DFT results

tetragonal Ba₄Br₆Fe₄Hf₂O₁₆PbSr₄ (P4̄m2) | r2SCAN+U | total magnetic moment per formula unit 0.00 μB
cubic Fe₄NiO₈Zn (F4̄3m) | r2SCAN+U | total magnetic moment 18.00 μB per formula unit